DFT results

With PBEsol+SOC, we obtain for trigonal sodium lithium iron hydride Na2LiFeH6 (space group P-3m1) a magnetic moment of 0.1 μB/atom.
With DFT-r2SCAN, we obtain for hexagonal scandium ruthenium silicide ScRuSi (space group P-62m) a rms displacement along one axis at 0 K (Sc) of 0.042 Å, a rms displacement along one axis at 0 K (Ru) of 0.032 Å and a rms displacement along one axis at 0 K (Si) of 0.046 Å.
Calculations on tetragonal zirconium titanium copper nitride ZrTi2CuN (space group P4/mmm) with DFT-r2SCAN yield a field gradient Vzz (N) of 0.59 ×10²¹ V/m², a field gradient's asymmetry (N) of 0.00, a quadrupole coupling size (N) of 0.291 MHz and a highest NQR line (N) of 0.218 MHz.
With r2SCAN+U, we obtain for monoclinic lithium chromium vanadium oxide Li2CrV3O8 (space group C2/c) a magnetisation of 0.083 T.
With DFT-r2SCAN, we obtain for Tutton salt K2Mg(SeO4)2·6H2O a bulk modulus of 26 GPa.
With DFT-HSE06, we obtain for N on Al's site in YAl7N8 (space group Cm) (site 4b at 0.25 0.26 0.51) (remark: further charges may be stable) a transition level above valence band (+2/0) of 1.15 eV, a transition level below conduction band (+2/0) of 3.38 eV, a transition level above valence band (0/-1) of 2.41 eV, a transition level below conduction band (0/-1) of 2.12 eV, a transition level above valence band (-1/-2) of 3.90 eV and a transition level below conduction band (-1/-2) of 0.63 eV.
With r2SCAN+rVV10 with HSE06 band edges, we obtain for a substitutional F impurity at the Se site (F(Se)) in monoclinic Cu2CdGeTeSe3 (space group Cm) (lattice site 2a (0.89 0 0.75), growth environment most favourable for its incorporation) a formation energy with Fermi level at valence band top (charge +1) of 1.05 eV and a formation energy with Fermi level at valence band top (charge -1) of 1.93 eV.
Calculations on monoclinic C6H10S6 (space group C2) (at p = 6 GPa) with r2SCAN+D3(BJ) yield a hole mass (harmonic mean over directions) of 2.949 m_e.
Calculations on orthorhombic strontium scandium silver telluride SrScAgTe3 (space group Cmcm) with MACE-MPA-0+D3(BJ) (machine-learned potential) yield a volume of 28 Å³/atom.
With DFT-HSE06, we obtain for rhombohedral lithium silver lead iodide LiAgPb2I6 (space group R3) (at p = 2 GPa) a volume of 35 Å³/atom.
Calculations on tetragonal intermetallic Ti4VBi2 (space group I4/mcm) with DFT-r2SCAN yield an absorption of a small sphere in water (400 to 700 nm) of 12 μm²/μm³ and an absorption of a small sphere in water (700 to 1350 nm) of 3.5 μm²/μm³.
Calculations on tetragonal copper nickel antimonide CuNi5Sb2 (space group I4/mmm) with DFT-PBEsol yield a density of states within about 0.2 eV of the Fermi level of 0.907 states/eV per atom.